We ran DFT-HSE06 on the (001) surface plane of VO₃ (C2/m) (outermost layer 2 O, subsurface 2 V, from the bulk band edges) and found that its surface electron affinity is 6.6 eV.